Q: What does HSE06 on a learned potential's paths give for Cs migration by the vacancy mechanism in Cs2Ru(NO)Cl5·2H2O (P21/c) (charge: 1, path: the easiest)?
A: The E_m is 0.43 eV.

Task: estimate the r²SCAN with HSE06 band edges result for interstitial O in Sr6SnO8 (Fm-3m).
Answer: (+/0) defect level above the top of the valence band 0.85 eV, (+/0) defect level below the bottom of the conduction band 3.12 eV, (0/-) defect level above the top of the valence band 2.71 eV, (0/-) defect level below the bottom of the conduction band 1.25 eV, (-/2-) defect level above the top of the valence band 3.25 eV and (-/2-) defect level below the bottom of the conduction band 0.72 eV

Task: estimate the r²SCAN result for ZnIrRh2 (Cm).
Answer: unscreened intraband plasma energy 5.44 eV, minimum principal-axis bare plasma energy ħω_p,min 3.37 eV, plasmonic figure of merit −ε′/ε″ at 633 nm 0.60, solar absorptance α_s (opaque) 27 %, visible transmittance T_vis at a film thickness of 10 nm 14 % and spectral width of the hyperbolic regime 0.00 eV

Task: estimate the HSE result for Mg7H4As6O24 (P-1).
Answer: theoretical energy gap 5.63 eV

Task: estimate the r²SCAN+rVV10 result for PaCu2Cs2S4 (C2/m).
Answer: hole effective mass along [010] 0.34 m₀, effective hole mass along a direction tilted 20° from the c axis 3.7 m₀ and hole effective mass along a direction 5° from [101] 8.4 m₀

Q: What does HSE06+D3 give for C3H5NS2 (P-1) (at 6 GPa)?
A: The theoretical E_g (direct) is 3.370 eV and the reciprocal of the direction-averaged inverse hole effective mass is 0.875 m₀.

Task: estimate the r²SCAN result for AgPtAuF6 (P-31c).
Answer: theoretical energy gap 1.27 eV

Q: What does r²SCAN give for LiCs2AsO4 (Cmc21)?
A: The EFG V_zz (Li) is 0.159 ×10²¹ V/m², the asymmetry parameter of the electric field gradient at Li is 0.57, the magnitude of the Li quadrupole coupling constant is 0.153 MHz, the Li NQR frequency ν_NQR (highest line) is 0.081 MHz, the EFG V_zz (As) is 1.54 ×10²¹ V/m² and the asymmetry parameter of the electric field gradient at As is 0.44.

Task: estimate the r²SCAN result for BaGaN (Cmcm).
Answer: bulk modulus B 55 GPa

Task: estimate the r²SCAN result for Pb4ZnS5 (R-3m).
Answer: reciprocal of the direction-averaged inverse hole effective mass 0.187 m₀

Task: estimate the r²SCAN+rVV10 result for YCl2F (Immm).
Answer: CBM effective mass 0.84 m₀

Task: estimate the r²SCAN+rVV10 result for InAsSe (Pnma).
Answer: ΔH_f -0.41 eV per atom